First-principles data

Crystal & Space group & Functional & Remark & Enthalpy of formation [eV per atom] \\
\hline
WVB3 & Cmcm, no. 63 & r2SCAN & - & -0.6 \\
MnTl2LiBr5 & Cmc21, no. 36 & r2SCAN+U+rVV10 & - & -1.2 \\
HoPrS3 & Cmcm, no. 63 & r2SCAN & - & -2.4 \\
AlLaGe2 & P-3m1, no. 164 & r2SCAN & - & -0.6 \\
Zn5Ag5La2 & Pmmm, no. 47 & r2SCAN & - & -0.3 \\
FeAg8Sb7S8 & Cm, no. 8 & r2SCANh & - & -0.1 \\
Ru4W3Ta2 & P-3m1, no. 164 & BEEF-vdW & - & 0.0 \\
ZnAu3La4 & Pmm2, no. 25 & LDA & doubtful: it includes the strain energy of another functional's geometry & -0.6 \\
Cu2LaCa & P63/mmc, no. 194 & r2SCAN & - & -0.1 \\
PtZrHf2S8 & C2/m, no. 12 & HSE06 & - & -1.4 \\
Zn2NaKAs2 & P-3m1, no. 164 & PBEsol & - & -0.4 \\
CrMgPr2O6 & P-1, no. 2 & HSE06 & - & -2.9 \\
CuAgIn2S2Se2 & P1 & LDA & - & -0.4 \\
Be8Mg2Se7S3 & P-4m2, no. 115 & r2SCAN+rVV10 & - & -1.1 \\
Al2PtPd & P4/mmm & HSE06 & doubtful: it includes the strain energy of another functional's geometry & -1.1 \\
MgHf2TiN4 & Imma & r2SCAN & - & -1.8 \\